Computed values

At the r2SCAN meta-GGA level, the Hf-Cu-Zn compound HfCuZn (P6̄2m) shows an E_hull of 0.0 meV atom⁻¹, a cohesive energy (E_coh) of 4.17 eV/atom, a total DOS at the Fermi energy of 0.49 per eV per atom, a bare electronic specific heat coefficient γ of 3.48 mJ/(mol K²), a density of 10.9 g/cm³ and an energy of formation including the spin-orbit interaction of -0.257 eV/atom.
At the r2SCAN meta-GGA level, the Y-Pt-Zn compound Y₃Pt₂Zn₃ (P6̄2m) shows an E_hull of 96 meV atom⁻¹, a cohesive energy (E_coh) of 4.32 eV/atom, a total DOS at the Fermi energy of 0.61 per eV per atom, a bare electronic specific heat coefficient γ of 11.44 mJ/(mol K²), a density of 8.43 g/cm³ and an energy of formation including the spin-orbit interaction of -0.787 eV/atom.
According to r2SCAN meta-GGA, Sc2Pd4GaAl (P-3m1) has an E_hull of 31 meV atom⁻¹, a cohesive energy (E_coh) of 4.75 eV/atom, a total DOS at the Fermi energy of 0.65 per eV per atom, a bare electronic specific heat coefficient γ of 12.24 mJ/(mol K²) and a density of 7.49 g/cm³.
According to r2SCAN meta-GGA, cobalt gallium germanide (CoGaGe) (F4̄3m) has an E_hull of 77 meV atom⁻¹, a cohesive energy (E_coh) of 3.87 eV/atom, a total DOS at the Fermi energy of 0.61 per eV per atom, a bare electronic specific heat coefficient γ of 4.35 mJ/(mol K²) and a density of 7.67 g/cm³.
At the r2SCAN meta-GGA level, La3MnAl3Si2 (P-62m) shows an E_hull of 47 meV atom⁻¹, a cohesive energy (E_coh) of 4.49 eV/atom, a total DOS at the Fermi energy of 0.39 per eV per atom, a bare electronic specific heat coefficient γ of 8.28 mJ/(mol K²) and a density of 5.03 g/cm³.
At the r2SCAN meta-GGA level, zirconium copper phosphide (Zr₃Cu₄P₂) (P6̄2m) shows an E_hull of 42 meV atom⁻¹, a cohesive energy (E_coh) of 5.12 eV/atom, a total DOS at the Fermi energy of 0.37 per eV per atom, a bare electronic specific heat coefficient γ of 7.92 mJ/(mol K²) and a density of 7.31 g/cm³.
At the r2SCAN meta-GGA level, CaCuP (P-6m2) shows an E_hull of 33 meV atom⁻¹, a cohesive energy (E_coh) of 4.08 eV/atom, a total DOS at the Fermi energy of 0.28 per eV per atom, a bare electronic specific heat coefficient γ of 1.98 mJ/(mol K²) and a density of 4.02 g/cm³.
According to r2SCAN meta-GGA, the Ta-Cr-Rh compound Ta₂CrRh (P4/mmm) has an E_hull of 66 meV atom⁻¹, a cohesive energy (E_coh) of 6.46 eV/atom, a total DOS at the Fermi energy of 0.73 per eV per atom, a bare electronic specific heat coefficient γ of 6.88 mJ/(mol K²), a density of 14.11 g/cm³ and an energy of formation including the spin-orbit interaction of -0.256 eV/atom.
According to r2SCAN meta-GGA, the V-Ga compound V₂Ga (Cmcm) has an E_hull of 44 meV atom⁻¹, a cohesive energy (E_coh) of 4.30 eV/atom, a total DOS at the Fermi energy of 0.66 per eV per atom, a bare electronic specific heat coefficient γ of 4.65 mJ/(mol K²) and a density of 6.93 g/cm³.
According to r2SCAN meta-GGA, europium palladium arsenide (Eu₃Pd₄As₄) (Pmmm) has an E_hull of 0.0 meV atom⁻¹, a cohesive energy (E_coh) of 4.17 eV/atom, a total DOS at the Fermi energy of 0.69 per eV per atom, a bare electronic specific heat coefficient γ of 17.8 mJ/(mol K²) and a density of 8.58 g/cm³.
At the r2SCAN meta-GGA level, the Ti-Cu-Be compound TiCu₆Be₆ (Immm) shows an E_hull of 11 meV atom⁻¹, a cohesive energy (E_coh) of 4.06 eV/atom, a total DOS at the Fermi energy of 0.47 per eV per atom, a bare electronic specific heat coefficient γ of 14.4 mJ/(mol K²) and a density of 6.11 g/cm³.
According to r2SCAN meta-GGA, the Ba-Mg compound BaMg₁₂ (I4/mmm) has an E_hull of 10 meV atom⁻¹, a cohesive energy (E_coh) of 1.78 eV/atom, a total DOS at the Fermi energy of 0.38 per eV per atom, a bare electronic specific heat coefficient γ of 11.6 mJ/(mol K²) and a density of 2.15 g/cm³.
According to r2SCAN meta-GGA, the Mg-Pd-Ga compound MgPd₆Ga₅ (Cmmm) has an E_hull of 56 meV atom⁻¹, a cohesive energy (E_coh) of 3.99 eV/atom, a total DOS at the Fermi energy of 0.33 per eV per atom, a bare electronic specific heat coefficient γ of 9.4 mJ/(mol K²) and a density of 9.55 g/cm³.
According to r2SCAN meta-GGA, the Ca-Rh-Sn compound Ca₆Rh₂Sn (Immm) has an E_hull of 31 meV atom⁻¹, a cohesive energy (E_coh) of 3.42 eV/atom, a total DOS at the Fermi energy of 0.41 per eV per atom, a bare electronic specific heat coefficient γ of 8.64 mJ/(mol K²), a density of 3.74 g/cm³ and an energy of formation including the spin-orbit interaction of -0.455 eV/atom.
According to r²SCAN+rVV10, calcium antimonide (Ca₃Sb₄) (Fdd2) has an E_hull of 29 meV atom⁻¹, a cohesive energy (E_coh) of 3.45 eV/atom, a total DOS at the Fermi energy of 0.23 per eV per atom, a bare electronic specific heat coefficient γ of 3.85 mJ/(mol K²), a density of 4.87 g/cm³ and an energy of formation including the spin-orbit interaction of -0.909 eV/atom.
At the r2SCAN meta-GGA level, CeUSbN₂ (I4mm) shows an E_hull of 0.0 meV atom⁻¹, a cohesive energy (E_coh) of 5.86 eV/atom, a total DOS at the Fermi energy of 0.06 per eV per atom, a bare electronic specific heat coefficient γ of 0.65 mJ/(mol K²), a density of 9.04 g/cm³ and an energy of formation including the spin-orbit interaction of -1.588 eV/atom.